We ran r²SCAN on MnCr2S4 (space group C2/m) (remark: without LO-TO splitting) and found that its highest phonon wavenumber at q = 0 (without LO–TO splitting) is 367 1/cm.

When La2MnSbO7 (space group Imma) is calculated with r2SCAN+U (remark: has imaginary modes; without LO-TO splitting), the highest phonon wavenumber at q = 0 (without LO–TO splitting) is 700 1/cm.

We ran HSE on CdZn<sub>4</sub>Se<sub>2</sub>Te<sub>3</sub> (space group R3m) (+1% [1-100] uniaxial strain) (remark: without LO-TO splitting) and found that its highest phonon wavenumber at q = 0 (without LO–TO splitting) is 222 1/cm.

We ran r²SCAN on MgAg<sub>2</sub>SiTe<sub>4</sub> (space group I-42m) (biaxial ε<sub>∥</sub> = -3%, (100) plane) (remark: without LO-TO splitting) and found that its highest phonon wavenumber at q = 0 (without LO–TO splitting) is 352 1/cm.